Calculated properties

| crystal | symmetry | functional | calculated band gap [eV] |
|---|---|---|---|
| Cs2CaMgP2 | P-4m2 | r2SCAN0 | 2.99 |
| Y4PtSe3 | I4/mmm | hybrid DFT (HSE06) | 0.00 |